crystal; symmetry; system; theory; result
TiW2HfO8(010) surface; Imm2, no. 44; 10.2 Å slab; PBEsol+DMFT; "largest paramagnetic-state d-shell local moment at long times 0.052 μ_B; largest equal-time local magnetic moment of any d shell 1.265 μ_B; quasiparticle mass renormalisation 1.013"
Mg2PtSi; P63/mmc; -; DFT-r2SCAN; energy of the highest-frequency phonon mode 51 meV
RhSbO4; Pnc2, no. 30; -; r²SCAN+SOC; "VB spin splitting 9 meV; conduction-band spin splitting 19 meV; conduction-band spin-splitting constant α 0.38 eV Å"
AuSrBaSi3; Fmmm, no. 69; -; DFT-r2SCAN; mean imaginary part of the interband dielectric function from 800 to 2500 nm 14
Pt2PdLa2Ca2; C2/m, no. 12; -; DFT-r2SCAN; "calcium electric field gradient (Vzz) -3.05 ×10²¹ V/m²; EFG asymmetry (Ca) 0.25; magnitude of the Ca quadrupole coupling constant 3.01 MHz; highest Ca NQR frequency 0.641 MHz; lanthanum electric field gradient (Vzz) 4.79 ×10²¹ V/m²; EFG asymmetry (La) 0.36"
FeMnNiS3; P2_1/m, no. 11; -; DFT-HSE06; calculated VBM–CBM gap 0.00 eV
Y4AsP2Te; Cmmm, no. 65; -; DFT-HSE06; minimum optical phonon frequency ω_min at the Γ point (imaginary modes negative) 90.84 cm⁻¹
ThGaInCl6; P-31c, no. 163; -; r²SCAN+rVV10; "valence-band hole effective mass within the ab plane 1.2 m_0; c-axis hole effective mass 5.8 m_0"
PbAg7F12; Cm, no. 8; -; DFT-r2SCAN; mean atomic volume 15.3 A^3/atom
BaZn2Se2O6Cl2; R-3m, no. 166; -; DFT-r2SCAN; me* 1.70 m_0
Zr6NiCl15; Im-3m, no. 229; -; DFT-r2SCAN; calculated Eg (insulating spin channel) 1.17 eV
GaPd9Sb2; P4/mmm, no. 123; -; DFT-r2SCAN; mean imaginary part of the interband dielectric function from 800 to 2500 nm 39
Os(0001) on Li3PO4(110) (lithiophosphate structure); -; -; r²SCAN+rVV10; equilibrium interfacial distance d0 2.30 Å
PbAuAs; P3m1, no. 156; same cell size and shape as AuSbAs; DFT-PBEsol; density of states within about 0.2 eV of the Fermi energy 0.459 states/eV per atom
zincblende GaAs; -; Pb at the Ga position; r²SCAN, against HSE06's band edges; "donor depth below Ec 0.17 eV; deepest defect level measured from the nearest band edge 0.17 eV"
Fm-3m CeO2(110) on I-42d CuInS2(110); -; -; r²SCAN+rVV10; "W_sep 1.32 J m-2; shortest distance across the interface 1.95 Å; interface dipole (ID) -1.74 eV"